## molybdenum chromium boride (MoCrB$_{2}$) [#119]
r²SCAN results
bulk elastic modulus: 274 GPa

## SbAsSe3 [Pnma]
r2SCAN+rVV10 results
bulk elastic modulus: 32 GPa